Calculated properties

We ran DFT-r2SCAN on Ca3Mn2Cu2As4 (P-3m1) and found that its average Bader charge of Ca is 1.44 e, its average Bader charge of Mn is 0.84 e, its average Bader charge of Cu is -0.13 e and its average Bader charge of As is -1.43 e.
We ran r²SCAN+rVV10 on Ba3Sn2As4 (P2_1/c) and found that its average Bader charge of Ba is 1.36 e, its average Bader charge of Sn is 0.53 e and its average Bader charge of As is -1.28 e.
We ran DFT-r2SCAN on indium tantalate (InTaO4) (Cmmm) and found that its energy above the hull (EAH) is 52 meV per atom, its energy of cohesion is 6.20 eV per atom, its calculated density is 8.06 g/cm^3 and its spin-orbit-corrected formation energy per atom is -2.576 eV per atom.
When a 2D slab of cadmium iodide (CdI2) (P-3m1) (1 layer) is calculated with HSE06+D3, the energy of cleavage is 0.13 J/m^2.
We ran DFT-r2SCAN on Pd9AgAl2 (P4/mmm) and found that its electric field gradient (EFG) Vzz at silver nuclei is 1.07 ×10²¹ V/m², its Ag quadrupolar asymmetry parameter ηQ is 0.00, its electric field gradient (EFG) Vzz at aluminum nuclei is -0.24 ×10²¹ V/m², its Al quadrupolar asymmetry parameter ηQ is 0.00, its magnitude of the Al quadrupole coupling constant is 0.853 MHz and its Al NQR frequency ν_NQR (highest line) is 0.256 MHz.
We ran DFT-r2SCAN on tribarium silicate (Ba3SiO5) (I4/mcm) and found that its elastic stiffness constant C11 is 118 GPa, its elastic stiffness constant C12 is 51.8 GPa, its elastic stiffness constant C13 is 68.9 GPa, its elastic stiffness constant C33 is 142 GPa, its elastic stiffness constant C44 is 51.1 GPa and its elastic stiffness constant C66 is 40.5 GPa.
We ran r²SCAN+SOC on negative charge carriers (e⁻) in lithium hexahydroxoplatinate(IV) (Li2Pt(OH)6) (P-3) and found that its 600 K Seebeck coefficient when doped to 1e+18 carriers per cubic centimeter is -754 μV K⁻¹, its 600 K Seebeck coefficient when doped to 1e+19 carriers per cubic centimeter is -555 μV K⁻¹, its 600 K Seebeck coefficient when doped to 1e+20 carriers per cubic centimeter is -358 μV K⁻¹ and its 600 K Seebeck coefficient when doped to 1e+21 carriers per cubic centimeter is -172 μV K⁻¹.
We ran DFT-r2SCAN on ScAg2Ga (F-43m) and found that its interband ε2 at 0.5 eV is 21, its interband ε2 at 0.75 eV is 18, its interband ε2 at 1 eV is 25, its interband ε2 at 1.25 eV is 36, its interband ε2 at 1.5 eV is 27 and its interband ε2 at 2 eV is 12.
When NpAm6O12 (R-3) is calculated with r²SCAN+U, the average Bader charge of Np is 2.63 e, the average Bader charge of Am is 2.12 e and the average Bader charge of O is -1.28 e.
We ran DFT-r2SCAN on SrCo4Si6 (I-42m) and found that its avg. Bader vol. (Sr) is 14.9 Å³, its avg. Bader vol. (Co) is 12.9 Å³ and its avg. Bader vol. (Si) is 14.6 Å³.
When Pd2Se3 (C2/m) is calculated with DFT-r2SCAN, the unscreened Drude plasma frequency ħω_p is 2.78 eV, the lowest of the three principal unscreened plasma energies is 2.47 eV, the energy of the lowest-lying plasmon is 19.80 eV, the plasmonic FOM (−Re ε/Im ε) at 633 nm is 0.22, the solar absorptance αs (opaque) is 41 % and the visible light transmission (VLT) through a 10 nm film is 23 %.
When SrCaAl4O8 (Imm2) is calculated with DFT-r2SCAN, the main Raman peak position is 502 cm⁻¹, the % of total integrated Raman intensity in the dominant peak is 36, the scattering efficiency per unit path length and solid angle of the strongest Raman peak is 22 ×10⁻⁹ per cm per sr, the Raman efficiency summed over all modes is 61 ×10⁻⁹ per cm per sr and the average high-frequency dielectric constant ε∞ is 2.84.
We ran DFT-r2SCAN on La3Ga3Al8 (Immm) and found that its Ga–Al nearest-neighbor distance is 2.61 Å, its nearest-neighbour Al–Al distance is 2.66 Å, its La–Ga nearest-neighbor distance is 3.21 Å and its La–Al nearest-neighbor distance is 3.28 Å.
When mobile holes (h⁺) in cubic sodium antimonide is calculated with r²SCAN+SOC (remark: The undoped crystal's own electrons and holes change the coefficient by 10 μV/K or more up to 10¹⁸ per cm³ at 900 K, and the second set's often at heavier doping and lower temperature too. Those values hang on the gap, and on giving electrons and holes the same relaxation time. r2SCAN usually makes a gap too narrow. HSE06 gives these bands a gap of 0.96 eV), the 300 K Seebeck coefficient when doped to 1e+18 carriers per cubic centimeter is 557 μV K⁻¹, the 300 K Seebeck coefficient when doped to 1e+19 carriers per cubic centimeter is 361 μV K⁻¹, the 300 K Seebeck coefficient when doped to 1e+20 carriers per cubic centimeter is 179 μV K⁻¹ and the 300 K Seebeck coefficient when doped to 1e+21 carriers per cubic centimeter is 65 μV K⁻¹.
We ran DFT-r2SCAN on ZnPtAsO6 (P-31c) and found that its average Bader charge of Zn is 1.47 e, its average Bader charge of Pt is 1.80 e, its average Bader charge of As is 2.83 e and its average Bader charge of O is -1.02 e.
We ran r²SCAN+rVV10 on Na3Sr3Bi2Sb (P-62m) and found that its energy above the hull (EAH) is 2 meV per atom, its energy of cohesion is 2.86 eV per atom, its calculated density is 4.94 g/cm^3 and its spin-orbit-corrected formation energy per atom is -0.940 eV per atom.